DFT results

r²SCAN+rVV10 gives TaMn2S6 in C2/m a calculated layer band gap of 0.00 eV. r²SCAN+rVV10 predicts that Sb2Se2S in R3m has a calculated layer band gap of 0.90 eV, a calculated layer least direct gap of 1.19 eV and a calculated layer band gap with spin-orbit coupling of 0.77 eV. HSE06 hybrid DFT gives C5H9LiO2 in P21/c a calculated layer band gap of 6.64 eV. HSE06 hybrid DFT predicts that InOBr in Pmmn has a calculated layer band gap of 3.71 eV. HSE06 hybrid DFT gives ScTeCl in Pmmn a calculated layer band gap of 1.17 eV. r²SCAN+rVV10 predicts that MnGeS3 in P21/c has a calculated layer band gap of 1.85 eV and a calculated layer least direct gap of 2.02 eV. HSE06 hybrid DFT gives Pd3PtTe8 in C2/m a calculated layer band gap of 0.46 eV. HSE06 hybrid DFT predicts that C24H16Cu4N30 in P-1 has a calculated layer band gap of 1.83 eV. HSE06 hybrid DFT gives MoO8P2 in C2/m a calculated layer band gap of 2.78 eV. r²SCAN+rVV10 gives PdTa2Te7 in C2/m a calculated layer band gap of 0.00 eV. r²SCAN+rVV10 gives Sn2SbSe6 in C2/m a calculated layer band gap of 0.00 eV. r²SCAN+rVV10 predicts that Co2Te in Cmcm has a calculated layer band gap of 0.00 eV. HSE06 hybrid DFT predicts that Al2Mg2Te2S3 in P-3m1 has a calculated layer band gap of 3.25 eV.